{"compound": "orthorhombic Pd4Mn3Mg", "space_group": "Fmmm, orthorhombic", "method": "r2SCAN", "C44 [GPa]": 86.4, "C55 [GPa]": 54.1, "C66 [GPa]": 89.6}
{"compound": "Rh2Ni", "space_group": "P-3m1", "system": "(10-10) surface, 9.1 Å film", "method": "HSE06", "remark": "doubtful: it includes the strain energy of another functional's geometry", "E_surf [J m⁻²]": 2.11}
{"compound": "orthorhombic AlCuAu", "space_group": "Ama2, orthorhombic", "system": "In-on-Au substitution, 1 in 12", "method": "optPBE-vdW", "density of states within about 0.4 eV of the Fermi energy [states/eV per atom]": 0.242}
{"compound": "(301)-oriented tetragonal Cu8Ni4Y surface", "space_group": "I4/mmm, tetragonal", "system": "no spin", "method": "r2SCAN", "E_surf [J m⁻²]": 1.88}
{"compound": "(010)-oriented orthorhombic In4PtSr surface", "space_group": "Cmcm, orthorhombic", "system": "terminated by a half layer of In over In", "method": "r2SCAN", "work function [eV]": 4.05}
{"compound": "monoclinic C5H5Ag2Cl2NS", "space_group": "P2_1/c, monoclinic", "method": "r2SCAN+rVV10", "Ag 4d orbital occupancy per atom": 9.9, "occupied Ag 4d band center relative to the valence band maximum [eV]": -2.54, "C 2p orbital occupancy per atom": 2.6, "occupied C 2p band center relative to the valence band maximum [eV]": -5.78, "N 2p orbital occupancy per atom": 3.0, "occupied N 2p band center relative to the valence band maximum [eV]": -7.17}
{"compound": "triclinic C30H24N4O2", "space_group": "P1, triclinic", "method": "r2SCAN+rVV10", "effective hole mass along a direction 8° from the a axis [m₀]": 5.6, "effective mass of holes at an angle of 11° to [01−1] [m₀]": 45}
{"compound": "Sn2SiGe5", "space_group": "Cm", "method": "LDA", "lowest optical-branch frequency at the BZ center (negative for an imaginary mode) [cm^-1]": 48.44}
{"compound": "tetragonal SnLuLa2N", "space_group": "P4/mmm, tetragonal", "method": "PET-OMAD-S (machine-learned potential)", "lowest optical-branch frequency at the BZ center (negative for an imaginary mode) [cm^-1]": 17.86}
{"compound": "tetragonal Sn3MgCa4", "space_group": "I4/mcm, tetragonal", "method": "r2SCAN", "Vzz at the Ca nucleus [×10²¹ V/m²]": 0.86, "EFG asymmetry (Ca)": 0.85, "magnitude of CQ(Ca) [MHz]": 0.853, "highest ν_NQR(Ca) [MHz]": 0.169, "Vzz at the Mg nucleus [×10²¹ V/m²]": -0.27, "EFG asymmetry (Mg)": 0.00}
{"compound": "monoclinic ordered Sc0.25Al0.75N", "space_group": "Cm, monoclinic", "system": "Si-on-Al substitution, site 2a at 0.49 0 0.49", "method": "r2SCAN with HSE06 band edges", "remark": "further charges may be stable", "number of unpaired electrons (q = +1)": 0.00, "number of unpaired electrons (q = 0)": 1}
{"compound": "cubic SnPdCoSc", "space_group": "F-43m, cubic", "method": "r2SCAN + spin-orbit coupling", "orbital magnetic moment of cobalt with spins along c [Bohr magnetons]": 0.060, "orbital magnetic moment of palladium with spins along c [Bohr magnetons]": 0.008, "mL(Co) with spins along the a direction [Bohr magnetons]": 0.061, "mL(Pd) with spins along the a direction [Bohr magnetons]": 0.000}
{"compound": "tetragonal Nd4Na5Si4O16F", "space_group": "I-4, tetragonal", "method": "r2SCAN", "1D u_rms(Na) at 298 K [angstrom]": 0.142, "1D u_rms(Nd) at 298 K [angstrom]": 0.071, "1D u_rms(Si) at 298 K [angstrom]": 0.071, "1D u_rms(O) at 298 K [angstrom]": 0.100, "1D u_rms(F) at 298 K [angstrom]": 0.118}
{"compound": "Sc2TiInO", "space_group": "P4/mmm", "method": "HSE06", "transverse acoustic velocity vT in polycrystalline form [km s⁻¹]": 3.423, "θD from elastic constants [K]": 442.3}
{"compound": "SrMgLaIn", "space_group": "P4mm", "method": "PET-MAD-S 1.6 (machine-learned potential)", "stiffness matrix element C44 [GPa]": 26.16, "polycrystalline Poisson's ratio ν (Hill average)": 0.297, "speed of sound (longitudinal, polycrystalline) [km s⁻¹]": 3.371, "transverse acoustic velocity vT in polycrystalline form [km s⁻¹]": 1.810, "θD from elastic constants [K]": 187.4}
{"compound": "LaBiO3", "space_group": "R-3", "method": "r2SCAN", "ratio of bulk to shear moduli (K/G)": 2.16, "speed of longitudinal sound waves [km s⁻¹]": 3.39, "shear wave velocity [km s⁻¹]": 1.81, "Debye velocity [km s⁻¹]": 2.02, "characteristic Debye temperature Θ [K]": 233, "minimum lattice thermal conductivity κ_min [W/(m·K)]": 0.58}
{"compound": "orthorhombic NaGe2N3", "space_group": "Cmc2_1, orthorhombic", "system": "at 600 K", "method": "r2SCAN", "κL ∥ a (within one 100 nm grain) [W/(m·K)]": 6.4, "lattice thermal conductivity κL of an individual 100 nm crystallite along the b axis [W/(m·K)]": 8.0, "grain-interior phonon thermal conductivity parallel to c at 100 nm grain size [W/(m·K)]": 8.8}
{"compound": "monoclinic ordered Mg0.2Zn0.8O", "space_group": "P2_1, monoclinic", "method": "r2SCAN+rVV10", "theoretical density [g/cm³]": 5.19, "decomposition energy (negative if stable) [meV/atom]": 24, "cohesion energy [eV atom⁻¹]": 4.19}
{"compound": "FrAg3S2", "space_group": "P-3m1", "method": "r2SCAN+rVV10", "electron effective mass mn* (density of states) [m₀]": 1.7, "effective conduction band density of states (300 K) [cm⁻³]": 5.8e+19, "E_CB2 − E_CB1 [eV]": 0.32, "effective mass (holes) [m₀]": 0.73, "hole DOS mass mdh [m₀]": 1.2, "valence-band effective DOS at 300 K [cm⁻³]": 3.2e+19}
{"compound": "orthorhombic silicon monosulfide (SiS)", "space_group": "Pnma, orthorhombic", "method": "HSE06", "calculated band gap [eV]": 0.77}
{"compound": "orthorhombic Pd2ScSi", "space_group": "Cmcm, orthorhombic", "method": "r2SCAN", "average volume per atom [Å³/atom]": 15.9}
{"compound": "CsKSb2O4", "space_group": "C2", "method": "r2SCAN", "cell parameter a [angstrom]": 7.875, "lattice constant b [angstrom]": 9.973, "c lattice constant [angstrom]": 5.555, "theoretical density [g/cm³]": 4.392, "mean nearest-neighbour (NN) spacing [angstrom]": 2.183, "∠(a, c) of the conventional cell [°]": 123.8}
{"compound": "hexagonal Cr3Ta2Ge", "space_group": "P6_3/mmc, hexagonal", "method": "r2SCAN", "Cr–Cr nearest-neighbor distance [angstrom]": 2.31, "Cr–Ge nearest-neighbor distance [angstrom]": 2.51, "Ta–Cr nearest-neighbor distance [angstrom]": 2.85}
{"compound": "monoclinic thulium pentaphosphide (TmP5)", "space_group": "P2_1/m, monoclinic", "method": "r2SCAN", "remark": "without LO-TO splitting", "highest-frequency Γ mode without LO–TO splitting [cm^-1]": 509}
{"compound": "monoclinic lanthanum vanadate (LaVO4)", "space_group": "P2_1/c, monoclinic", "system": "interstitial vanadium", "method": "r2SCAN with HSE06 band edges", "(+/2+) thermodynamic transition level above the valence band edge [eV]": 3.51, "(+/2+) thermodynamic transition level below the conduction band edge [eV]": 1.64, "(0/+) thermodynamic transition level above the valence band edge [eV]": 3.97, "(0/+) thermodynamic transition level below the conduction band edge [eV]": 1.18, "(−/0) thermodynamic transition level above the valence band edge [eV]": 4.33}
{"compound": "rhombohedral nickel stannate (NiSnO3)", "space_group": "R-3, rhombohedral", "method": "r2SCAN", "maximum atom-resolved spin moment [Bohr magnetons]": 1.692}
{"compound": "triclinic Sc3AuO6", "space_group": "P-1, triclinic", "method": "r2SCAN", "1D u_rms(Au) at 298 K [angstrom]": 0.056, "1D u_rms(Sc) at 298 K [angstrom]": 0.068, "1D u_rms(O) at 298 K [angstrom]": 0.075}
{"compound": "γ-lithium iodate", "method": "r2SCAN", "C44 [GPa]": 15.3, "C55 [GPa]": 9.2, "C66 [GPa]": 19.0}
{"compound": "orthorhombic perovskite calcium zirconium sulfide", "system": "Ni-on-Zr substitution", "method": "r2SCAN with HSE06 band edges", "remark": "further charges may be stable", "(−/0) thermodynamic transition level above the valence band edge [eV]": 0.45, "(−/0) thermodynamic transition level below the conduction band edge [eV]": 1.58, "(2−/−) thermodynamic transition level above the valence band edge [eV]": 0.56, "(2−/−) thermodynamic transition level below the conduction band edge [eV]": 1.47}
{"compound": "monoclinic BiYSe3", "space_group": "P2_1/m, monoclinic", "system": "mobile electrons", "method": "HSE06 + spin-orbit coupling", "maximum PF/τ at 300 K [×10¹⁰ W/(m K² s)]": 3.7, "maximum PF/τ at 600 K [×10¹⁰ W/(m K² s)]": 10, "maximum PF/τ at 900 K [×10¹⁰ W/(m K² s)]": 15}
{"compound": "Sc2RuNi", "space_group": "P4/mmm", "system": "Au substituting for Ni, 1 in 8", "method": "HSE06", "density of states within about 0.4 eV of the Fermi energy [states/eV per atom]": 0.309}
{"compound": "orthorhombic In2CrSe2S2", "space_group": "Imma, orthorhombic", "system": "spins ferromagnetic", "method": "PBEsol", "average volume per atom [Å³/atom]": 22.9}